r²SCAN predicts that monoclinic Hf3S6Sc (#12) has an energy above hull of 16 meV/atom, a cohesive energy of 5.95 eV/atom, a states at Fermi level of 0.47 per eV per atom, an unenhanced Sommerfeld coefficient of 11.0 mJ/(mol K²), a density of 6.41 g/cm³ and a formation energy with spin-orbit coupling of -1.863 eV/atom.
r2SCAN+rVV10 gives trigonal Mo3S2Se2Te2 (#156) an energy above hull of 67 meV/atom, a cohesive energy of 4.46 eV/atom, a states at Fermi level of 0.07 per eV per atom, an unenhanced Sommerfeld coefficient of 1.53 mJ/(mol K²), a density of 6.45 g/cm³ and a formation energy with spin-orbit coupling of -0.613 eV/atom.
r²SCAN predicts that tetragonal Al9CaPd2 (#141) has an energy above hull of 50 meV/atom, a cohesive energy of 3.97 eV/atom, a states at Fermi level of 0.34 per eV per atom, an unenhanced Sommerfeld coefficient of 9.7 mJ/(mol K²) and a density of 4.02 g/cm³.
r²SCAN gives orthorhombic B4PuRu (#55) an energy above hull of 5 meV/atom, a cohesive energy of 6.32 eV/atom, a states at Fermi level of 0.35 per eV per atom, an unenhanced Sommerfeld coefficient of 4.92 mJ/(mol K²), a density of 10.48 g/cm³ and a formation energy with spin-orbit coupling of -0.622 eV/atom.